| crystal | space group | case | observed | functional | remark | result |
|---|---|---|---|---|---|---|
| VCoPt | #63 | - | - | r2SCAN | - | per-atom electron population of the occupied V(3d) states 3.9; occupied V 3d band centre relative to E$_F$ -2.18 eV; per-atom electron population of the occupied Co(3d) states 7.7; occupied Co 3d band centre relative to E$_F$ -2.60 eV; per-atom electron population of the occupied Pt(5d) states 8.9; occupied Pt 5d band centre relative to E$_F$ -4.17 eV |
| Sr2Cu | Pnma | - | - | r²SCAN+rVV10 | - | energy of cohesion 2.69 eV per atom; density ρ 3.49 g/cm3 |
| HgThV$_2$O$_8$ | #119 | - | - | r2SCAN | - | average volume per atom 14.2 Å³/atom |
| ErAgW$_2$O$_8$ | #12 | - | - | r2SCAN | - | valence-band Fröhlich constant 5.57; average longitudinal optical (LO) phonon energy 52 meV |
| MnPd$_4$Ni$_3$ | #139 | - | - | r2SCAN | - | computed electronic band gap 0.00 eV |
| K$_2$LiCoF$_6$ | #71 | - | - | r²SCAN+U shifted to the HSE06 gap | - | threshold energy for direct absorption of 10 per micrometer 5.07 eV; direct absorption coefficient at 589 nm 0.00 per μm; photovoltaic efficiency limit of a 0.5 μm film from direct optical transitions 0.0 % |
| Sn$_2$GePb$_2$ | #166 | - | - | PET-MAD-S 1.6 (machine-learned potential) | - | elastic stiffness c44 17.07 GPa; Poisson's ratio (Voigt–Reuss–Hill average) 0.307; aggregate compressional wave velocity V$_P$ 3.073 km/s; aggregate shear-wave velocity V$_S$ 1.621 km/s; Debye temperature from elastic constants 164.8 K |
| CaAg$_2$O$_4$ | #88 | at 300 K | - | r2SCAN | - | κ$_{ph}$ 11 W m-1 K-1; isotopically pure κ$_{ph}$ 11 W m-1 K-1; lattice thermal conductivity of a polycrystal with 100 nm grains 6.8 W m-1 K-1; phononic thermal diffusivity 4.4 mm²/s; volumetric heat capacity at constant volume 2.59 MJ/(m³ K); heat-capacity-weighted anharmonic linewidth (% of frequency) 1.1 |
| strontium titanium trioxide | #99 | V$_{O}$ defect, site 1b at 0.5 0.5 0.02 | - | r²SCAN with HSE06 band edges | further charges may be stable; By its imaginary polar vibration the perfect crystal would distort at 0 K, and these numbers are for the undistorted form | (+2/+1) charge transition level above the VBM 3.35 eV; (+2/+1) charge transition level below the CBM 0.00 eV; (+1/0) charge transition level above the VBM 3.36 eV; (+1/0) charge transition level below the CBM 0.00 eV |
| HfAuGa | #187 | - | - | r²SCAN with spin–orbit coupling | The undoped crystal's own electrons and holes change the coefficient by 10 μV/K or more up to 10²¹ per cm³ at 300 K, up to 10²¹ at 600 K and up to 10²¹ at 900 K, and the second set's often at heavier doping and lower temperature too. Those values, of which some even have their sign reversed, hang on the overlap, and on giving electrons and holes the same relaxation time. HSE06 gives these bands no gap | intrinsic carrier conc. (T = 300 K) 1e+21 per cm³; intrinsic carrier conc. (T = 600 K) 1.1e+21 per cm³; intrinsic carrier conc. (T = 900 K) 1.2e+21 per cm³ |
| a-Si$_{23.3}$Ca$_{15.8}$La$_{4.8}$O$_{29.2}$N$_{26.9}$ | - | - | - | r²SCAN with HSE06's shift | a learned potential made the glass | computed E$_g$ (Tauc) 4.19 eV; refractive index at 633 nm 1.903 |
| ZrRuF$_8$ | #2 | no spin | - | r²SCAN+rVV10 | - | formation energy -2.91 eV per atom |
| Zn2K2RbF7 | I4/mmm, No. 139 | - | - | r2SCAN | - | E$_{hull}$ 3 meV/atom; energy of cohesion 3.81 eV per atom; density ρ 4.02 g/cm3 |
| titanium(IV) oxide | #59 | no spin | TiO2 (rutile, P42/mnm): formation enthalpy -225 kcal/mol, or -3.252 eV/atom (298 K) | r2SCAN | - | formation energy -3.26 eV per atom |
| MnCl$_6$F$_2$ | #12 | - | - | r²SCAN+rVV10 | - | mean Bader effective charge Q$_B$ of Mn 1.86 e; mean Bader effective charge Q$_B$ of Cl -0.08 e; mean Bader effective charge Q$_B$ of F -0.69 e |
| Zr2Co3Ru | P63/mmc | 99Ru Mössbauer spectrum | - | r2SCAN | - | Ru-site field-gradient asymmetry parameter 0.00 |
| Ta$_2$Co$_3$Rh$_3$ | #47 | - | - | r2SCAN | - | interband ε$_2$ at 0.5 eV 35; interband ε$_2$ at 0.75 eV 24; interband ε$_2$ at 1 eV 18; interband ε$_2$ at 1.25 eV 23; interband ε$_2$ at 1.5 eV 29; interband ε$_2$ at 2 eV 40 |
| SnVO4 | Cmmm | temperature: 300 | - | Boltzmann equation in PET-OMat, on a structure that the potential relaxed and DFT didn't | without scattering by spins | average κ$_L$ at 300 K (MLIP, BTE) 21.82 W m-1 K-1; maximum directional lattice thermal conductivity κ$_{lat}$ at T = 300 K (BTE with MLIP force constants) 25.12 W m-1 K-1; lowest directional lattice thermal conductivity at 300 K from the Boltzmann transport equation with a machine-learning interatomic potential 17.84 W m-1 K-1; lattice thermal conductivity anisotropy ratio κ$_{max}$/κ$_{min}$ at 300 K (BTE, machine-learned potential) 1.41; mean lattice contribution to the thermal conductivity at 300 K with all elements monoisotopic (Boltzmann equation, machine-learnt potential) 22.24 W m-1 K-1; κ$_{ph}$(300 K) along a from Boltzmann transport with a machine-learned force field 22.51 W m-1 K-1 |
| SnGeO4 | Cmmm | +1.2% biaxial strain in the (100) plane | - | GW (G0W0 from HSE06) | - | computed E$_g$ (direct) 3.479 eV |
| (11$\bar{1}$)-oriented YMoO$_4$ surface | #15 | terminated by a half layer of O over Mo, from the bulk band edges | - | HSE06 | - | surface ionization energy 6.85 eV |
| Y2Ge | Cmcm | - | - | r2SCAN | - | average atomic basin volume of yttrium from Bader analysis 21.4 Å³; average atomic basin volume of germanium from Bader analysis 36.9 Å³ |
| HfTa2Ir9 | P4/mmm | - | - | r2SCAN | - | mean Bader effective charge Q$_B$ of Hf 1.91 e; mean Bader effective charge Q$_B$ of Ta 1.80 e; mean Bader effective charge Q$_B$ of Ir -0.61 e |
| ScAgIn | P63/mmc | - | - | r2SCAN | - | reflectivity (450 nm) 44 %; reflectivity (550 nm) 47 %; reflectivity (633 nm) 58 %; reflectivity (650 nm) 61 % |
| TiC/InGaP$_2$(110) | - | - | - | r2SCAN | - | γ$_{int}$ 0.54 J/m² |
| Bi$_2$S$_2$Se | #160 | - | - | LDA | doubtful: the gap is so narrow that the bands may be inverted | harmonic mean of the directional hole effective masses 0.349 m0 |
| (010)-oriented MgCdZnTe$_3$ surface | #8 | 8.9 Å film | - | PBEsol | - | surface ionization energy 5.46 eV |
| KNa2H3 | P-3m1 | - | - | r2SCAN | - | formation energy -0.26 eV per atom |
| Au2Ag2SnSb | I4mm | - | - | PBEsol | - | lowest optical-branch frequency at the BZ center (negative for an imaginary mode) 41.66 cm⁻¹ |
| calcium aluminum silicon nitride | #4 | - | - | r2SCAN | - | piezoelectric stress coefficient e$_{33}$ maximized over crystal orientation 0.58 C/m²; maximum longitudinal piezoelectric strain coefficient 2.8 pC/N; largest piezoelectric shear constant d 6.8 pC/N; abs(d$_h$) 0.6 pC/N; max. longitudinal piezo voltage constant g 29.8 mV m/N; maximum k_t² 1.1 % |
| hexagonal Sc$_3$In | - | - | - | r2SCAN | - | average energy of a set of vacancies 1.78 eV |
| Ba$_6$OSe$_3$S$_2$ | #12 | - | - | r²SCAN+rVV10 | has imaginary modes | phonon ω$_{min}$ (imaginary modes negative) -88 cm⁻¹; max. phonon frequency 264 cm⁻¹; highest longitudinal-optic mode frequency at the Brillouin zone centre 264 cm⁻¹ |
| In$_2$Ga$_3$AlN$_6$ | #156 | - | - | PBEsol+D3(BJ) | - | computed electronic band gap 0.68 eV |